First-principles data

Nowotny–Juza LiZnAs
functional: GGA-PBEsol
unit-cell volume: 204.4 Å³
number of formula units Z: 4
volume per atom: 17.03 Å³

perovskite-type LaRh3B
functional: r²SCAN
volume of the unit cell (5 atoms): 77.20 Å³
volume per atom: 15.44 Å³

Ni2AgIn2 (P-3m1)
functional: r²SCAN
cell volume V (10 atoms): 170.2 Å³

rutile ZnF2
functional: SevenNet-l3i5 (machine-learned potential)
unit cell volume: 73.37 Å³
number of formula units Z: 2
volume per atom: 12.23 Å³

DyBi2O4Br (P4/mmm)
functional: GGA-PBE
conventional cell volume: 144.1 Å³
number of atoms in the cell: 8

In4GaSb5 (R3m)
functional: HISS
unit cell volume (hexagonal axes): 994.8 Å³
number of formula units Z: 3
volume per atom: 33.16 Å³

SrAg2Al (R3m)
functional: MACE-MPA-0 (machine-learned potential)
cell volume (hexagonal axes, 12 atoms): 314.2 Å³
volume per atom: 26.18 Å³

Li2O (P4_2/mnm)
functional: GGA-PBEsol
cell volume (6 atoms): 56.11 Å³

rutile SnO2
functional: LDA
cell volume: 70.33 Å³
number of formula units Z: 2

CaLu2TiP4 (P2/m)
functional: r²SCAN
volume of the conventional unit cell (8 atoms): 161.4 Å³

Ga2AlP3 (P3m1)
functional: GFN1-xTB (tight binding)
unit cell volume (6 atoms): 132.6 Å³
volume per atom: 22.10 Å³

Sc6As2PSe3 (C2/m)
functional: r2SCAN+D3(BJ)
unit cell volume: 472.5 Å³
number of formula units Z: 2

β-HgS (F-43m)
functional: LDA
unit cell volume: 198.7 Å³
number of formula units Z: 4

Sr2Cd3O5 (Cmmm)
functional: HSE
cell volume V (Z = 2): 320.8 Å³
volume per atom: 16.04 Å³

LaNi2Ge2 (I4/mmm)
functional: HSE
volume of the unit cell (Z = 2): 172.4 Å³

HfVSi4 (Pm)
functional: GGA-PBE
volume of the unit cell: 88.71 Å³
number of atoms in the cell: 6
volume per atom: 14.78 Å³